{"compound": "Bi3In5S12", "space_group": "C2/m", "system": "holes", "method": "r2SCAN + spin-orbit coupling", "(PF/τ)_max (300 K) [×10¹⁰ W/(m K² s)]": 4.7, "(PF/τ)_max (600 K) [×10¹⁰ W/(m K² s)]": 6.0, "(PF/τ)_max (900 K) [×10¹⁰ W/(m K² s)]": 7.2}
{"compound": "Sr3SnS4", "space_group": "I4/mmm", "method": "r2SCAN+rVV10 shifted to the HSE06 gap", "static refractive index n(0)": 2.71, "high-frequency dielectric constant": 7.35, "589 nm refractive index": 2.97, "double refraction at long wavelengths": 0.425, "birefringence (λ = 589 nm)": 0.572, "direct absorption edge (α = 1 μm⁻¹) [eV]": 1.46}
{"compound": "Sc3GaTe6", "space_group": "Cmc2_1", "system": "V_Te, 8b (0.16 0.04 0.3), allowed μ_i giving the lowest defect E_form", "method": "r2SCAN+rVV10 with HSE06 band edges", "remark": "further charges may be stable", "ΔH_f (E_F = E_VBM + E_g/2) [eV]": 1.31}
{"compound": "β-CdC2O4", "method": "DFT (r2SCAN)", "Cd RMS displacement per axis at 298 K [angstrom]": 0.106, "C RMS displacement per axis at 298 K [angstrom]": 0.095, "O RMS displacement per axis at 298 K [angstrom]": 0.115}
{"compound": "HgIn4I2Cl2", "space_group": "C2/m", "method": "r2SCAN+rVV10", "Hg 5d orbital occupancy per atom": 9.9, "band center ε_5d − E_VBM of occupied Hg states [eV]": -7.34, "In 5s orbital occupancy per atom": 1.8, "band center ε_5s − E_VBM of occupied In states [eV]": -4.21, "In 5p orbital occupancy per atom": 1.2, "I 5p orbital occupancy per atom": 5.2}
{"compound": "LaVI5O16", "space_group": "P2_1/c", "method": "vdW-DF2", "formation energy from the elements [eV atom⁻¹]": -1.10}
{"compound": "Na2MgGeO4", "space_group": "Pc", "method": "GW (G0W0@r2SCAN)", "calculated minimum vertical gap between the valence and conduction bands [eV]": 6.73, "quasiparticle residue at the top of the valence band": 0.78, "quasiparticle residue at the bottom of the conduction band": 0.86, "calculated E_g (with SOC) [eV]": 6.61, "calculated E_g^dir (with SOC) [eV]": 6.73}
{"compound": "TiVS2", "space_group": "Pmma", "method": "DFT (r2SCAN)", "shear elastic modulus [GPa]": 66.6, "Young's modulus [GPa]": 162, "transverse contraction ratio": 0.22, "ρ_calc [g/cm3]": 4.29, "bulk modulus B [GPa]": 90.0, "universal anisotropy index A^U": 1.1}
{"compound": "Ag3NbS2TeSe", "space_group": "Cm", "system": "under biaxial strain of +1% in the (001) plane", "method": "DFT (r2SCAN)", "remark": "without LO-TO splitting", "highest phonon wavenumber at q = 0 (without LO–TO splitting) [cm-1]": 393}
{"compound": "Ta5B6", "space_group": "Cmmm", "method": "DFT (r2SCAN)", "formation energy from the elements [eV atom⁻¹]": -0.83}
{"compound": "orthorhombic EuF3", "method": "BLYP", "net magnetization [μB per atom]": 1.50}
{"compound": "NaSr3RuO6", "space_group": "R-3c", "system": "temp. 600 K", "method": "DFT (r2SCAN)", "κ_ph ∥ a [W m-1 K-1]": 2.5, "b-axis lattice thermal conductivity [W m-1 K-1]": 2.5, "κ_L along c [W m-1 K-1]": 2.7}
{"compound": "C44H32", "space_group": "P-1", "method": "r2SCAN+rVV10", "hole mass m_h at 8 degrees from [110] [m0]": 0.64, "hole mass m_h at 17 degrees from [1−10] [m0]": 7.3, "effective hole mass along a direction tilted 6° from the normal to the a–b plane [m0]": 37}
{"compound": "La3PuO7", "space_group": "Cmcm", "method": "DFT (r2SCAN)", "formation energy from the elements [eV atom⁻¹]": -3.60}
{"compound": "Sc4CoPd2Ag", "space_group": "R-3m", "method": "DFT (r2SCAN)", "volume [Å3/atom]": 17.9}
{"compound": "Nb3Ga2", "space_group": "P4/mbm", "system": "(110) face, terminated by Nb2Ga2 over Ga and, on the other side, terminated by Ga over Nb", "method": "DFT (r2SCAN)", "average surface energy [J m⁻²]": 2.59, "average isotropic surface stress (positive = tensile) [N/m]": 1.5}